First-principles data

1. Ag5SiO4 [Pnnm], (010) surface, ending in O over 2 O, from the bulk band edges: r²SCAN surface ionization potential 5.89 eV
2. H1 Ho1 Se1 (112̄2) [P6̄m2], top layer H1 Ho1 Se1, then H1 Ho1 Se1, from the bulk band edges: r²SCAN (remark: 4f levels left out) surface ionization potential 4.32 eV
3. Mg1 Te2 (010) [Pnnm], t_film = 14.1 Å: DFT-LDA surface ionization potential 4.92 eV
4. Au1 O1 Rb1 (101) [I4/mmm], top layer half a plane of Rb, then O, from the bulk band edges: r²SCAN surface ionization potential 2.73 eV
5. Cd3 S4 Zn1 (110) [P4̄3m], top layer S, then 2 Cd, from the bulk band edges: HSE surface ionization potential 6.64 eV
6. Cl4 Hg1 In2 Pb1 (010) [C2/m], t_film = 10.8 Å: GGA-PBEsol surface ionization potential 4.90 eV
7. Mg3 S1 Se2 (010) [Cc], top layer Mg₂SeS, then Mg₂Se₂, from the bulk band edges: r²SCAN+rVV10 surface ionization potential 6.51 eV
8. C₆H₈MnO₄ (111̄) [C2/c], top layer H, then H and MnHO, from the bulk band edges: r²SCAN+rVV10 surface ionization potential 5.11 eV
9. Hg1 Mg1 Se4 Zn2 (110) [I4̄2m], top layer MgHgSe₂, then Zn₂Se₂, from the bulk band edges: r²SCAN+rVV10 surface ionization potential 5.92 eV
10. Bi2 O2 Te1 (101) [I4/mmm], top layer half a plane of Te, then O, from the bulk band edges: HSE surface ionization potential 5.24 eV
11. Ba1 Gd2 O5 Pd1 (101) [P4/mbm], top layer Gd, then 2 O, from the bulk band edges: r²SCAN surface ionization potential 4.15 eV
12. Ag1 O7 Sb1 Se2 (110) [Cmcm], top layer O, then half a plane of Ag, Se and 3 O, from the bulk band edges: HSE surface ionization potential 7.00 eV
13. Fe1 La3 S7 Si1 (101̄0) [P6₃], top layer half a plane of Fe, then S, from the bulk band edges: HSE surface ionization potential 4.04 eV
14. V2O5 [Pnma], (001) surface, ending in V over 2 O (out of VO2), O, V (out of VO2) and 2 O, from the bulk band edges: r²SCAN+rVV10 surface ionization potential 8.40 eV
15. CaMgBi [I4/mmm], (100) surface, 4.5 Å film: HSE (remark: doubtful: this k-mesh is coarse for a metal) surface ionization potential 3.67 eV
16. Ag2RhF5 [Cmcm], (010) surface, ending in 2 F over 2 Ag, from the bulk band edges: r²SCAN surface ionization potential 6.98 eV